## Tl2SrSe2 (R-3m, #166)
r2SCAN+rVV10 results
hole effective mass averaged in the layer plane: 0.46 m0